SrCu$_{2}$(BO$_{3}$)$_{2}$ (SCBO) in I$\bar{4}$2m by r²SCAN shifted to the HSE06 gap -> long-wavelength limit of the optical refractive index n$_{∞}$ 1.73, high-frequency dielectric constant ε$_{∞}$ 3.01, 589 nm refractive index 1.77, zero-frequency electronic birefringence Δn(0) 0.201, birefringence Δn at 589 nm 0.230, V$_{d}$ 30